When diamond cubic Si (space group Fd-3m) is calculated with DFT (PBEsol), the cell volume (8 atoms) is 160.3 Å³.
We ran DFT (PBEsol) on ordered Sr0.75Ca0.25H2 (space group #139) and found that its cell volume V is 368.3 Å³ and its number of atoms in the cell is 24.
When Be1 Mg4 Se2 Te3 (space group #44) is calculated with DFT (PBEsol), the unit cell volume is 559.6 Å³ and the number of atoms in the cell is 20.
We ran DFT (r2SCAN) on SmNi2P2 (space group I4/mmm) and found that its cell volume V is 143.7 Å³ and its number of atoms in the cell is 10.
When Ca1 P1 Rh1 (space group #194) is calculated with DFT (PBEsol), the volume of the unit cell is 114.5 Å³ and the number of formula units Z is 2.
We ran DFT (PBE) on Nd3 Tl4 (space group #148) and found that its conventional cell volume (hexagonal axes) is 1244 Å³ and its number of formula units Z is 6.
We ran PET-OMat-S (machine-learned potential) on K2 Nb1 O6 Sb1 (space group #123) and found that its unit-cell volume (10 atoms) is 131.9 Å³.
When Al1 W1 (space group #227) is calculated with AM05, the unit-cell volume is 236.4 Å³ and the number of atoms in the cell is 16.
When HfMoP2 (space group Imm2) is calculated with DFT (PBEsol), the cell volume (Z = 2) is 126.0 Å³.
When molybdenum(IV) oxide (space group #194) is calculated with r2SCAN+rVV10, the unit cell volume (Z = 2) is 67.26 Å³.
When Si2 Ta2 Zr1 (space group #127) is calculated with r2SCAN-L, the cell volume (Z = 2) is 165.3 Å³.
We ran PET-OMAD-S (machine-learned potential) on Ge1 Hg1 Se1 (space group #31) and found that its cell volume (Z = 2) is 147.7 Å³ and its volume per atom is 24.61 Å³.